Simulation summary

1. BaPd5Au7 [Imm2, #44]: DFT (r2SCAN) energy above the convex hull 53 meV per atom, cohesive energy E_c 3.84 eV per atom, density of states at the Fermi energy 0.41 per eV per atom, bare electronic specific heat coefficient γ 12.5 mJ/(mol K²), volumetric mass density 14.15 g/cm^3, formation energy per atom including spin-orbit coupling -0.257 eV per atom
2. Cu5Ga [R32, #155]: DFT (r2SCAN) energy above the convex hull 0.0 meV per atom, cohesive energy E_c 3.79 eV per atom, density of states at the Fermi energy 0.28 per eV per atom, bare electronic specific heat coefficient γ 3.90 mJ/(mol K²), volumetric mass density 9.02 g/cm^3
3. BaAu4Ga4 [P42/nmc, #137]: DFT (r2SCAN) energy above the convex hull 4 meV per atom, cohesive energy E_c 3.47 eV per atom, density of states at the Fermi energy 0.40 per eV per atom, bare electronic specific heat coefficient γ 8.55 mJ/(mol K²), volumetric mass density 10.66 g/cm^3, formation energy per atom including spin-orbit coupling -0.480 eV per atom
4. Ca2Rh2In [Immm]: DFT (r2SCAN) energy above the convex hull 0.0 meV per atom, cohesive energy E_c 4.06 eV per atom, density of states at the Fermi energy 0.34 per eV per atom, bare electronic specific heat coefficient γ 4.00 mJ/(mol K²), volumetric mass density 6.07 g/cm^3
5. Hf5Co4Cu [P4/mmm]: DFT (r2SCAN) energy above the convex hull 19 meV per atom, cohesive energy E_c 5.81 eV per atom, density of states at the Fermi energy 0.43 per eV per atom, bare electronic specific heat coefficient γ 10.1 mJ/(mol K²), volumetric mass density 12.3 g/cm^3, formation energy per atom including spin-orbit coupling -0.355 eV per atom
6. K2FeTeO6 [R-3m, #166]: r²SCAN+U energy above the convex hull 93 meV per atom, density of states at the Fermi energy 0.42 per eV per atom, bare electronic specific heat coefficient γ 9.9 mJ/(mol K²), volumetric mass density 4.44 g/cm^3, formation energy per atom including spin-orbit coupling -1.475 eV per atom
7. InGa3TiSb5 [R3m, #160]: PBEsol+DMFT electronic specific heat coefficient C_el/T 36.69 mJ/(mol K²)
8. Cr3Co, (001)-cut slab, around 8 Å thick, {110} surface in the parent cubic setting, substitutional Fe on the outermost Co sites: PBEsol+DMFT electronic specific heat coefficient C_el/T 38.596 mJ/(mol K²)
9. WCoCu [I4mm, #107], lattice fixed to that of WRuCu: PBEsol+DMFT electronic specific heat coefficient C_el/T 5.136 mJ/(mol K²)
10. NbAu4, (0001)-cut slab, around 12 Å thick, {111} surface in the parent cubic setting, substitutional Hg on the outermost Au sites: PBEsol+DMFT electronic specific heat coefficient C_el/T 8.465 mJ/(mol K²)
11. Fe3Al5 [P4/mmm, #123]: PBEsol+DMFT electronic specific heat coefficient C_el/T 16.000 mJ/(mol K²)
12. Pd7In3 [C2/m, #12]: DFT (r2SCAN) energy above the convex hull 2 meV per atom, cohesive energy E_c 4.13 eV per atom, density of states at the Fermi energy 0.28 per eV per atom, bare electronic specific heat coefficient γ 6.7 mJ/(mol K²), volumetric mass density 11.11 g/cm^3